DFT results

We ran DFT-r2SCAN on Al2AuLa6 (P-62m, hexagonal) and found that its Al 3p orbital occupancy per atom is 2.0 and its occupied Al 3p band centre relative to E_F is -1.19 eV.
When VCu2BiO6 (P-1, triclinic) is calculated with r²SCAN+U, the Bi 6s orbital occupancy per atom is 1.8, the mean energy of the filled bismuth 6s states measured from the valence band edge is -8.40 eV, the Bi 6p orbital occupancy per atom is 1.3, the mean energy of the filled bismuth 6p states measured from the valence band edge is -3.46 eV, the Cu 3d orbital occupancy per atom is 9.2 and the mean energy of the filled copper 3d states measured from the valence band edge is -3.32 eV.
We ran DFT-r2SCAN on PdSr2O4 (Pbam, orthorhombic) and found that its Pd 4d orbital occupancy per atom is 7.9, its mean energy of the filled palladium 4d states measured from the valence band edge is -3.58 eV, its O 2p orbital occupancy per atom is 5.1 and its mean energy of the filled oxygen 2p states measured from the valence band edge is -2.32 eV.
When Ga3W2Zr4C3 (C2/c, monoclinic) is calculated with DFT-r2SCAN, the Ga 4p orbital occupancy per atom is 2.3, the occupied Ga 4p band centre relative to E_F is -3.11 eV, the C 2p orbital occupancy per atom is 3.2 and the occupied C 2p band centre relative to E_F is -4.53 eV.